First-principles data

formula & symmetry & functional & result \\
\hline
Ag4Ga & I4/m, no. 87 & DFT (r2SCAN) & volume of the conventional unit cell (Z = 2) 170.2 Å³ \\
ZnCr2O4 & I41/amd & DFT-PBEsol & unit cell volume (Z = 4) 283.4 Å³ \\
AlMo3N5 & P21, no. 4 & DFT (r2SCAN) & conventional cell volume (72 atoms) 732.2 Å³ \\
AlC2GeTi4 & P-6m2, no. 187 & DFT (r2SCAN) & unit cell volume (Z = 1) 108.6 Å³; volume per atom 13.57 Å³ \\
ordered PbS0.25Se0.5Te0.25 & R3m, no. 160 & DFT-PBEsol & unit-cell volume (hexagonal axes) 692.3 Å³; number of atoms in the cell 24; volume per atom 28.84 Å³ \\
CSi & P-6m2, no. 187 & DFT-PBE & volume of the conventional unit cell 18.36 Å³; number of atoms in the cell 2 \\
Cu4Na2S3 & C2/m, no. 12 & DFT-PBEsol & unit cell volume (Z = 4) 577.2 Å³; volume per atom 16.03 Å³ \\
Sc2Sn2O7 & Fd-3m & DFT-PBEsol & volume of the unit cell 1025 Å³; number of atoms in the cell 88 \\